Computed values

[PET-MAD-S 1.6 (machine-learned potential)] In2AsAlN4 (I-42m): volume of the conventional unit cell = 223.3 Å³, number of atoms in the cell = 16
[rev-vdW-DF2] hexagonal WMoS4 (P-6m2, hexagonal): volume of the conventional unit cell = 107.7 Å³, number of atoms in the cell = 6, volume per atom = 17.95 Å³
[r2SCAN+U] orthorhombic BeFe2(SO4)F4 (Amm2, orthorhombic): volume of the conventional unit cell (24 atoms) = 277.9 Å³
[revPBE] hexagonal PtNiSi (P63/mmc, hexagonal): volume of the conventional unit cell (6 atoms) = 78.21 Å³
[OFR2] tetragonal LuRh2PtB (P4/mmm, tetragonal): volume of the conventional unit cell = 72.20 Å³, number of formula units Z = 1, volume per atom = 14.44 Å³
[DFT (r2SCAN)] Lu17Al6VO36 (P1): volume of the conventional unit cell = 733.2 Å³, number of formula units Z = 1
[DFT (PBEsol)] cubic HfV4W (F-43m, cubic): volume of the conventional unit cell (Z = 4) = 352.2 Å³
[DFT (PBEsol)] monoclinic MnRuBi2P2 (Pm, monoclinic) (remark: doubtful: it relaxed to a cell whose proportions differ from the given one's by over 8%): volume of the conventional unit cell = 109.0 Å³, number of formula units Z = 1
[DFT (PBE)] tetragonal LaRhGe3 (I4mm, tetragonal): volume of the conventional unit cell (10 atoms) = 202.4 Å³
[DFT (PBEsol)] hexagonal RbAu4In6 (P-6m2, hexagonal): volume of the conventional unit cell (Z = 1) = 253.7 Å³
[DFT (LDA)] orthorhombic Hf2SiN (Immm, orthorhombic): volume of the conventional unit cell = 116.3 Å³, number of atoms in the cell = 8
[SevenNet-l3i5 (machine-learned potential)] MgZnF4 (Cmmm): volume of the conventional unit cell = 141.2 Å³, number of formula units Z = 2